Computed values

EuZn2P2 in P-3m1
functional: optB86b-vdW
cell volume V: 96.75 Å³
number of atoms in the cell: 5

La-Sn compound La$_3$Sn in Pm$\bar{3}$n, cubic
functional: DFT (r2SCAN)
unit cell volume (Z = 2): 270.2 Å³

AgZn2Al in Pmmn
functional: PET-OMAD-S (machine-learned potential)
cell volume V: 120.9 Å³
number of atoms in the cell: 8

sodium aluminum germanide (NaAlGe) in P4/nmm, tetragonal
functional: optB88-vdW
conventional cell volume: 130.3 Å³
number of atoms in the cell: 6

zinc copper tin oxide (ZnCu$_2$SnO$_4$) in P4mm, tetragonal
functional: rev-vdW-DF2
unit-cell volume: 111.4 Å³
number of formula units Z: 1

Mg-Pd-Zn compound MgPd$_3$Zn$_2$ in P4/mmm, tetragonal
functional: DFT (r2SCAN)
unit cell volume (6 atoms): 87.06 Å³
volume per atom: 14.51 Å³

magnesium cadmium zinc telluride (MgCdZn$_2$Te$_4$) in R3m, rhombohedral
functional: r2SCAN+rVV10
conventional cell volume (hexagonal axes): 749.0 Å³
number of formula units Z: 3

BaCa$_3$Au$_2$O$_4$Cl$_2$ in Pm, monoclinic
functional: DFT (PBEsol)
volume of the conventional unit cell (12 atoms): 239.8 Å³

ZrSiC$_2$ in P6$_3$mc, hexagonal
functional: DFT (PBEsol)
unit cell volume (8 atoms): 105.6 Å³

Sr$_2$Si$_3$O$_8$ in P2$_1$/c, monoclinic
functional: DFT (r2SCAN)
unit-cell volume: 735.3 Å³
number of formula units Z: 4

SrCaPI in P4/mmm, tetragonal
functional: PET-MAD-S 1.6 (machine-learned potential)
unit-cell volume: 124.9 Å³
number of formula units Z: 1
volume per atom: 31.23 Å³

tantalum tungsten molybdenum phosphide (TaWMo$_2$P$_4$) in Fmm2, orthorhombic
functional: DFT (r2SCAN)
unit cell volume: 472.2 Å³
number of formula units Z: 4

As$_2$S$_2$Te in I4$_1$md, tetragonal
functional: PBEsol+D3
remark: doubtful: it relaxed to a cell whose proportions differ from the given one's by over 8%
conventional cell volume: 465.3 Å³
number of formula units Z: 4

BaSrZrHfO$_6$ in F$\bar{4}$3m, cubic
functional: SevenNet-l3i5 (machine-learned potential)
unit cell volume: 592.5 Å³
number of formula units Z: 4

W-Pt compound WPt$_3$ in R$\bar{3}$m, rhombohedral
functional: DFT (r2SCAN)
unit cell volume (hexagonal axes, Z = 6): 369.6 Å³

Ti-Cu-Al compound Ti$_2$CuAl in I4/mmm, tetragonal
functional: DFT (PBEsol)
cell volume: 117.5 Å³
number of formula units Z: 2